Calculated properties

formula & space group & method & remark & result \\
\hline
rutile-type zirconium(IV) oxide & P42/mnm & r²SCAN & - & unit cell volume 77.18 Å³; number of formula units Z 2 \\
yttrium selenide fluoride (YSeF) & P4/nmm & B3LYP & - & unit cell volume (Z = 2) 132.1 Å³ \\
Sr3LaFe4C4 & I4mm & MACE-MPA-0 (machine-learned potential) & - & unit cell volume (Z = 2) 439.1 Å³; volume per atom 18.29 Å³ \\
BeCd4SeTe4 & R3m & GGA-PBEsol & - & unit cell volume (hexagonal axes, 30 atoms) 913.9 Å³ \\
ZrZn5 & P2/m & r2SCAN+D3(BJ)-ATM & - & unit cell volume 92.59 Å³; number of formula units Z 1 \\
CuAl2O4 & I-42d & r2SCAN+U & - & unit cell volume 297.1 Å³; number of atoms in the cell 28 \\
AgFeI4 & I-4 & r²SCAN & not the ground state & unit cell volume (Z = 2) 484.2 Å³; volume per atom 40.35 Å³ \\
In2Al5P5As2 & R3m & GGA-PBEsol & - & unit cell volume (hexagonal axes) 945.5 Å³; number of formula units Z 3; volume per atom 22.51 Å³ \\
KBaIr & P-3m1 & r²SCAN & - & unit cell volume (6 atoms) 284.2 Å³ \\
face-centered cubic palladium & - & r²SCAN & - & unit cell volume 60.30 Å³; number of atoms in the cell 4 \\
NaScS2 & R-3m & mBEEF & - & unit cell volume (hexagonal axes, 12 atoms) 240.9 Å³ \\
Ca2TaIr4Si3 & P-4m2 & SevenNet-0 (machine-learned potential) & - & unit cell volume 177.5 Å³; number of formula units Z 1 \\
Li2InGaSe4 & I-42m & GGA-PBEsol & - & unit cell volume 385.8 Å³; number of atoms in the cell 16; volume per atom 24.11 Å³ \\
La2Sc2Sn2N & I4/mmm & MS-PBEl & - & unit cell volume (Z = 2) 344.2 Å³ \\
HfVOsAl & F-43m & r²SCAN & - & unit cell volume (Z = 4) 252.3 Å³ \\
GeSi2O6 & P42/mnm & r2SCAN+rVV10 & - & unit cell volume 148.5 Å³; number of formula units Z 2 \\
ZrTaTi2Si4 & Pm & PET-OMAD-S (machine-learned potential) & - & unit cell volume (Z = 1) 122.7 Å³; volume per atom 15.34 Å³ \\
CmI3 & R-3 & r2SCAN+rVV10 & - & unit cell volume (hexagonal axes, 24 atoms) 1053 Å³ \\
Y2ScInN4 & Pmm2 & GGA-PBEsol & - & unit cell volume 104.9 Å³; number of atoms in the cell 8 \\
BaYSi4N7 & P63mc & r²SCAN & - & unit cell volume (26 atoms) 313.8 Å³ \\
In4PSb3 & Amm2 & GGA-PBE & - & unit cell volume 541.4 Å³; number of formula units Z 2 \\
Mg2MnO3 & P-3m1 & r2SCAN+U & - & unit cell volume (Z = 1) 59.16 Å³; volume per atom 9.860 Å³ \\
BaPdSnSi2 & I4mm & HSE & - & unit cell volume (Z = 2) 222.8 Å³ \\
dibarium stannate (Ba2SnO4) & Pbam & r²SCAN & - & unit cell volume 236.0 Å³; number of atoms in the cell 14 \\
zinc-blende ZnS & F-43m & GGA-PBEsol & - & unit cell volume (Z = 4) 153.8 Å³ \\
L10 PtFe & P4/mmm & r2SCAN+rVV10 & not the ground state & unit cell volume 27.67 Å³; number of atoms in the cell 2; volume per atom 13.84 Å³ \\
Pt2GaSb & Pmn21 & GGA-PBEsol & - & unit cell volume 141.4 Å³; number of atoms in the cell 8 \\
Co3CuNi4 & P2/m & EAM (force field) & - & unit cell volume 88.79 Å³; number of formula units Z 1 \\
fluorite-type cobalt disilicide & - & GGA-PBEsol & - & unit cell volume (Z = 4) 149.9 Å³; volume per atom 12.49 Å³ \\
SnGe3 & P-6m2 & GFN1-xTB (tight binding) & - & unit cell volume (8 atoms) 210.6 Å³; volume per atom 26.33 Å³ \\
NbOSe & Cmmm & GGA-PBEsol & - & unit cell volume 195.2 Å³; number of formula units Z 4 \\
MgHfN2 & P3m1 & HSE & - & unit cell volume (Z = 1) 49.64 Å³; volume per atom 12.41 Å³ \\